Simulation summary

HSE06 hybrid DFT predicts that the (100) surface of CoGa2 in I4/mmm (5.9 Å film) has a theoretical band gap of 0.00 eV.

rev-vdW-DF2 gives WSn3S7Te in Pm a theoretical band gap of 0.00 eV.

HSE06 hybrid DFT gives GaAl(H₂S)BrCl₅·H₂O in P1̄ a theoretical band gap of 5.48 eV.

GW (G₀W₀@r2SCAN) predicts that defect chalcopyrite ZnAl₂Te₄ has a theoretical band gap of 2.94 eV.

HSE06 hybrid DFT gives a sheet of CrSbS₄ (remark: not the ground state) a theoretical band gap of 0.00 eV.

HSE06 hybrid DFT gives In3Ga4SbAs6 in Cm (+1% biaxial strain in the (001) plane) a theoretical band gap of 0.27 eV.

HSE06 hybrid DFT gives C₁₃H₁₀N₂O₆ in P1̄ a theoretical band gap of 3.19 eV.

G0W0 with spin-orbit coupling predicts that high-pressure UO₃ has a theoretical band gap of 3.91 eV. In experiments on UO3 (phase not stated), the band gap is 2.3 eV.